Computed values

crystal  symmetry  case  functional  remark  result
WTe₃Se₈  R3̄m  4 GPa  r2SCAN+rVV10  -  lattice parameter a 7.747 angstrom; c-axis lattice parameter 17.07 angstrom; theoretical density 6.728 g cm⁻³; ⟨dNN⟩ 2.623 angstrom; shortest Te–neighbor distance in the first coordination shell 2.771 angstrom; longest Te bond length in the first coordination shell 2.774 angstrom
Sc₂Co₃Ir  R3̄m  -  DFT (r2SCAN)  -  reflectivity at 450 nm 59 %; reflectivity at 550 nm 58 %; reflectivity at 633 nm 59 %; reflectivity at 650 nm 59 %
Ca₂Ru₂O₇  I4₁/amd  gallium-on-calcium substitution, 1/8 substitution  r2SCAN-L  -  mean density of states in a window of roughly ±0.4 eV centred on EF 0.562 states/eV per atom
Fe₃ZnC  R3̄m  -  DFT (r2SCAN)  -  compression modulus 161 GPa
SrCuFeB2  I-4m2  -  hybrid DFT (HSE06)  doubtful  lowest optical-branch frequency at the BZ center (negative for an imaginary mode) 103.3 1/cm
CaEuPd₄Tl₂  P6̄m2  -  DFT (r2SCAN)  -  heat of formation -0.57 eV/atom
CaHfIr₂  P4/mmm  -  DFT (r2SCAN)  -  L* 77; CIELAB red-green coordinate a* 2; b* value 16; chroma (C*ab) 16
Sc₃SiN  P4/mbm  -  DFT (r2SCAN)  -  logarithmic volume derivative of the magnetic moment 3.05; bulk modulus (K) 123 GPa
K₂InGaSn₄  P2₁  -  r2SCAN's bands fitted to HSE06's (with spin-orbit coupling)  -  band-gap energy of the bands employed, from HSE06 with spin-orbit coupling (SOC) 0.56 eV
La₂Cu₂O₅  C2/m  -  r2SCAN+U  -  average atomic basin volume of lanthanum from Bader analysis 17.8 Å³; average atomic basin volume of copper from Bader analysis 12.3 Å³; average atomic basin volume of oxygen from Bader analysis 13.3 Å³
KSrCdBr₅  C2/c  -  r2SCAN+rVV10 shifted to the HSE06 gap  -  direct optical absorption onset E_onset at 1 μm⁻¹ 4.64 eV; calculated absorption threshold measured from the band-gap energy 0.08 eV; direct optical absorption onset E_onset at 10 μm⁻¹ 5.29 eV; direct contribution to the absorption coefficient at 589 nm 0.00 per μm; theoretical maximum power conversion efficiency of a 0.5 μm thick solar cell from direct absorption 0.0 %
KTiVF₆  C2/c  -  hybrid DFT (HSE06)  -  calculated electronic band gap 2.84 eV